First-principles data

Compound, Space group, Theory, Unit cell volume [Å³], Number of atoms in the cell, Volume per atom [Å³]
SnCd3Se4, #121, PBEsol, 485.6, 16, 30.35